UCo₆Ge₆ [#191]
functional: r²SCAN
average interband ε₂ between 800 and 2500 nm: 31

Ba₃YFe₂O₉ [#156]
functional: r2SCAN+U and HSE06
piezoelectric stress coefficient e33 maximized over crystal orientation: 0.41 C/m2
piezoelectric coefficient d33 maximized over crystal orientation: 2.3 pC/N
maximum shear piezoelectric charge constant: 3.5 pC/N
magnitude of the hydrostatic piezoelectric strain constant: 3.5 pC/N
longitudinal piezoelectric g constant maximised over direction: 10.5 mV m/N
max. coupling kt²: 0.4 %

Nb₅Ga₃ [#140]
functional: r²SCAN
average phonon frequency of the Nb atoms: 170 cm-1
average phonon frequency of the Ga atoms: 192 cm-1

NaTl2AlF6 [R-3m]
functional: r²SCAN
minimum Al–F interatomic distance: 1.82 Å
minimum Na–F interatomic distance: 2.18 Å
minimum Tl–F interatomic distance: 2.93 Å

NdNiGa [#62]
functional: r²SCAN
Ga quadrupolar coupling magnitude: 16.6 MHz
highest-frequency Ga NQR line: 9.11 MHz

LiAlSi3O8 [P-1]
functional: r²SCAN
density ρ: 2.68 g cm⁻³
ΔE vs. competing phases: 19 meV/atom
cohesive energy Ec: 6.24 eV atom⁻¹
experiment: LiAlSi3O8 (phase not stated): density = 2.41 g/cm³

BaLa₂Sc₂O₇ [#136], Hᵢ, at the chemical potential limit most favorable to the defect
functional: r2SCAN with HSE06 band edges
formation energy (charge +1, Fermi level at VBM): -1.82 eV
formation energy (charge -1, Fermi level at VBM): 4.45 eV

Hf₅Al₃N [#193], dilute Sn dopant
functional: r²SCAN
remark: it replaces Al; with a chemical potential of -0.67 eV for the replaced atom
heat of solution ΔH_sol from the pure element: -0.92 eV